tetragonal LaBiO2Cl2 [P4mm] by SCAN -> unit cell volume (Z = 1) 114.4 Å³, volume per atom 19.07 Å³
cubic V3Ru [Fm-3m] by PBEsol -> cell volume V 206.2 Å³, number of formula units Z 4, volume per atom 12.89 Å³
orthorhombic Ag2FeGeSe4 [Pmn21] by r2SCAN -> conventional cell volume 396.3 Å³, number of atoms in the cell 16
cubic Si7C [P-43m] by r2SCAN -> cell volume 138.1 Å³, number of atoms in the cell 8
Sb2Al3P2As3 [R3m] by MACE-MPA-0 (machine-learned potential) -> unit cell volume (hexagonal axes, 30 atoms) 774.6 Å³
tetragonal Al2O2Se [I4/mmm] by SevenNet-0 (machine-learned potential) -> conventional cell volume (10 atoms) 124.2 Å³
cubic TiS2 [Fd-3m] by r2SCAN -> unit cell volume (Z = 16) 944.6 Å³
monoclinic TiSi2O6 [C2] by r2SCAN -> volume of the unit cell 258.0 Å³, number of atoms in the cell 18
CdZn5S4Te2 [P3m1] by PET-MAD-S 1.6 (machine-learned potential) -> volume of the conventional unit cell 278.7 Å³, number of atoms in the cell 12, volume per atom 23.22 Å³
tetragonal Sc3GaN4 [I4/mmm] by r2SCAN -> unit-cell volume 175.4 Å³, number of formula units Z 2
rhombohedral LiInO2 [R-3m] by HSE06 -> unit cell volume (hexagonal axes, 12 atoms) 130.4 Å³
trigonal ZnMnIrO6 [P-31c] by r2SCAN+U -> volume of the unit cell 187.6 Å³, number of atoms in the cell 18
bcc Mo by LDA -> cell volume (2 atoms) 30.20 Å³
CdZnTe2 [P3m1] by MACE-MPA-0 (machine-learned potential) -> unit cell volume 133.0 Å³, number of formula units Z 1
orthorhombic Pr2MnGe3 [Fmmm] by PBE -> cell volume (48 atoms) 1086 Å³
tetragonal TiAuAl [I4mm] by PBEsol -> unit cell volume 95.28 Å³, number of formula units Z 2, volume per atom 15.88 Å³
orthorhombic In2Au4SbBi [Fmmm] by PBEsol -> cell volume V (Z = 4) 739.3 Å³, volume per atom 23.10 Å³
MgSnN2 [I-42d] by PBEsol -> unit cell volume (16 atoms) 223.3 Å³, volume per atom 13.96 Å³
Mo7CuCd2 [C2/m] by r2SCAN -> unit cell volume (Z = 4) 657.2 Å³
Sr2IrPtC2 [Pmmm] by r2SCAN+SOC -> cell volume (Z = 1) 119.2 Å³
tetragonal CaPbHf2O6 [P4/mmm] by PBE -> cell volume 140.4 Å³, number of atoms in the cell 10, volume per atom 14.04 Å³
cubic HfMnIrGe [F-43m] by HSE06 -> unit cell volume (16 atoms) 234.1 Å³
hexagonal HfCo3B2 [P6/mmm] by PBEsol -> cell volume 59.95 Å³, number of atoms in the cell 6, volume per atom 9.991 Å³
luzonite AlGa3As4 by PET-MAD-S 1.6 (machine-learned potential) -> conventional cell volume 182.7 Å³, number of formula units Z 1